| crystal | symmetry | method | result |
|---|---|---|---|
| MnTa4C2S4 | P2/m | r²SCAN | ρ × λ (worst axis) 120 ×10⁻¹⁶ Ω m² |
| HfTi₄Se₈ (hafnium titanium selenide) | No. 166 | r²SCAN | ρ × λ (worst axis) 65.3 ×10⁻¹⁶ Ω m²; current spin polarization -33 % |
| RuRhPt₂ intermetallic | No. 160 | r²SCAN | ρ × λ (worst axis) 7.78 ×10⁻¹⁶ Ω m² |
| Ti5Ta4Nb | C2/m | r²SCAN | ρ × λ (worst axis) 17.0 ×10⁻¹⁶ Ω m² |
| BaSr₂Ga₂Ge₂ (barium strontium gallium germanide) | No. 71 | r²SCAN | ρ × λ (worst axis) 313 ×10⁻¹⁶ Ω m² |
| La₄AsS₃ | No. 139 | r2SCAN+rVV10 | ρ × λ (worst axis) 16.6 ×10⁻¹⁶ Ω m² |
| Ca₆Au₂P (calcium gold phosphide) | No. 14 | r²SCAN | ρ × λ (worst axis) 52.7 ×10⁻¹⁶ Ω m² |
| BaCu₂Sb₄ (barium copper antimonide) | No. 70 | r2SCAN+rVV10 | ρ × λ (worst axis) 57.4 ×10⁻¹⁶ Ω m² |
| EuY2Cu2Al7 | R-3m | r²SCAN | ρ × λ (worst axis) 31.6 ×10⁻¹⁶ Ω m² |
| Zr6Co2Al | Immm | r²SCAN | ρ × λ (worst axis) 37.2 ×10⁻¹⁶ Ω m² |
| La₂CuSi (lanthanum copper silicide) | No. 11 | r²SCAN | ρ × λ (worst axis) 30.3 ×10⁻¹⁶ Ω m²; current spin polarization -15 % |
| LaFe₂B₂ (lanthanum iron boride) | No. 139 | r²SCAN | ρ × λ (worst axis) 28.0 ×10⁻¹⁶ Ω m² |
| ScInAl₂ intermetallic | No. 123 | r²SCAN | ρ × λ (worst axis) 15.2 ×10⁻¹⁶ Ω m² |
| BaAu₄Sn₆ intermetallic | No. 187 | r²SCAN | ρ × λ (worst axis) 23.0 ×10⁻¹⁶ Ω m² |
| TiV5 | P-1 | r²SCAN | ρ × λ (worst axis) 10.7 ×10⁻¹⁶ Ω m² |
| LaYAu₃ intermetallic | No. 63 | r²SCAN | ρ × λ (worst axis) 25.6 ×10⁻¹⁶ Ω m² |
| ScPdIn5 | P4/mmm | r²SCAN | ρ × λ (worst axis) 27.2 ×10⁻¹⁶ Ω m² |
| Sc₃Ni₁₁Si₄ (scandium nickel silicide) | No. 194 | r²SCAN | ρ × λ (worst axis) 25.8 ×10⁻¹⁶ Ω m² |
| Ca₆AuSb₂ (calcium gold antimonide) | No. 189 | r2SCAN+rVV10 | ρ × λ (worst axis) 621 ×10⁻¹⁶ Ω m² |
| Au₂TeS | No. 8 | r2SCAN+rVV10 | ρ × λ (worst axis) 461 ×10⁻¹⁶ Ω m² |
| SrCuAu intermetallic | No. 187 | r²SCAN | ρ × λ (worst axis) 23.6 ×10⁻¹⁶ Ω m² |
| BaIn₇ intermetallic | No. 123 | r²SCAN | ρ × λ (worst axis) 62.7 ×10⁻¹⁶ Ω m² |
| La₂Cu₇Zn₃ intermetallic | No. 10 | r²SCAN | ρ × λ (worst axis) 16.8 ×10⁻¹⁶ Ω m² |
| Hf2Se3 | P21/m | r²SCAN | ρ × λ (worst axis) 346 ×10⁻¹⁶ Ω m² |
| Cu4Ag3 | I4/mmm | r²SCAN | ρ × λ (worst axis) 9.54 ×10⁻¹⁶ Ω m² |
| Ni₁₅Zn₄Sn intermetallic | No. 123 | r²SCAN | ρ × λ (worst axis) 18.8 ×10⁻¹⁶ Ω m²; current spin polarization 23 % |
| YbAu₂Si₂ (ytterbium gold silicide) | No. 139 | r²SCAN | ρ × λ (worst axis) 15.5 ×10⁻¹⁶ Ω m² |
| PdCu₅Si₂ (palladium copper silicide) | No. 71 | r²SCAN | ρ × λ (worst axis) 11.5 ×10⁻¹⁶ Ω m² |
| Nb2Zn | P42/mnm | r²SCAN | ρ × λ (worst axis) 21.7 ×10⁻¹⁶ Ω m² |
| Sr6Ag5Au | Cmmm | r²SCAN | ρ × λ (worst axis) 13.1 ×10⁻¹⁶ Ω m² |
| Cu₂PSe₄ | No. 121 | r²SCAN | ρ × λ (worst axis) 21.4 ×10⁻¹⁶ Ω m² |
| U₂Al₃C₄ (uranium aluminum carbide) | No. 194 | r²SCAN | ρ × λ (worst axis) 301 ×10⁻¹⁶ Ω m² |